| Crystal | Symmetry | Method | Result |
|---|---|---|---|
| AlMg2Ru | P63/mmc, No. 194 | MACE-MPA-0 (machine-learned potential) | cell volume V 143.8 Å³; number of atoms in the cell 8 |
| Li2TaAsO6 | R-3 | MACE-MPA-0 (machine-learned potential) | unit cell volume (hexagonal axes) 299.9 Å³; number of atoms in the cell 30 |
| Au6Si16W9 | I4/mmm, No. 139 | r²SCAN | unit-cell volume 887.2 Å³; number of atoms in the cell 62 |
| Co6MoPt6Ti2W | I-42m, No. 121 | MACE-MPA-0 (machine-learned potential) | cell volume 444.5 Å³; number of formula units Z 2 |